We ran r2SCAN on Ni2MnGa (C2/m) and found that its magnetic moment per formula unit is 4.59 μB. When K2NiF4-type K2FeF4 is calculated with r2SCAN+rVV10, the magnetic moment per formula unit is 0.00 μB.